Simulation summary

We ran DFT (r2SCAN) on Y2Pd3Al9 in C2/c, no. 15 and found that its electric field gradient Vzz at Y is -0.96 ×10²¹ V/m² and its η of the EFG at Y is 0.49.
When CaHfO3 in Cmcm, no. 63 is calculated with DFT (r2SCAN), the electric field gradient Vzz at Hf is -5.40 ×10²¹ V/m², the η of the EFG at Hf is 0.80, the magnitude of the Hf quadrupole coupling constant is 440 MHz and the highest NQR transition frequency for Hf is 87.9 MHz.
We ran DFT (r2SCAN) on Ag2BiZnF8 in P2/m, no. 10 and found that its electric field gradient Vzz at Ag is -9.44 ×10²¹ V/m², its η of the EFG at Ag is 0.35, its electric field gradient Vzz at Bi is -23.3 ×10²¹ V/m², its η of the EFG at Bi is 0.90, its magnitude of the Bi quadrupole coupling constant is 238 MHz and its highest NQR transition frequency for Bi is 37.0 MHz.
When Ca4Rh2Ag in I4/mmm is calculated with DFT (r2SCAN), the electric field gradient Vzz at Ca is 3.17 ×10²¹ V/m², the η of the EFG at Ca is 0.83, the magnitude of the Ca quadrupole coupling constant is 3.13 MHz, the highest NQR transition frequency for Ca is 0.621 MHz, the electric field gradient Vzz at Rh is -5.61 ×10²¹ V/m² and the η of the EFG at Rh is 0.31.